amorphous NbTiBaSiOx (Nb:Ti:Ba:Si = 59:18:13:10) by r2SCAN+rVV10 (remark: a learned potential made the glass) -> vibrational entropy (300 K) 2.38 k_B per atom, vibrational zero-point energy 73.1 meV/atom
amorphous As7Ge7Te63S23 by r2SCAN+rVV10 (remark: a learned potential made the glass; the alloy has partly unmixed) -> vibrational entropy (300 K) 5.42 k_B per atom, vibrational zero-point energy 24.3 meV/atom
amorphous Sb18Ge14Te51Se17 by r2SCAN+rVV10 (remark: a learned potential made the glass) -> vibrational entropy (300 K) 5.71 k_B per atom, vibrational zero-point energy 20.1 meV/atom
amorphous Hf-La-Zr-Al-O-N (cation ratio Hf:La:Zr:Al = 49:21:17:13, N/(N+O) = 0.06) by r2SCAN+rVV10 (remark: a learned potential made the glass) -> vibrational entropy (300 K) 2.48 k_B per atom, vibrational zero-point energy 66.7 meV/atom
amorphous Zn-doped In2O3 (20 cation % Zn) by r2SCAN+rVV10 (remark: a learned potential made the glass) -> vibrational entropy (300 K) 2.72 k_B per atom, vibrational zero-point energy 59.0 meV/atom
amorphous CoB (atomic ratio Co:B = 80:20) by DFT (r2SCAN) (remark: a learned potential made the glass) -> vibrational entropy (300 K) 3.04 k_B per atom, vibrational zero-point energy 48.4 meV/atom
amorphous SnZnAlGaOx (Sn:Zn:Al:Ga = 40:29:18:13) by r2SCAN+rVV10 (remark: a learned potential made the glass) -> vibrational entropy (300 K) 2.32 k_B per atom, vibrational zero-point energy 70.4 meV/atom
amorphous As25Sn7Se68 by r2SCAN+rVV10 (remark: a learned potential made the glass) -> vibrational entropy (300 K) 5.15 k_B per atom, vibrational zero-point energy 25.4 meV/atom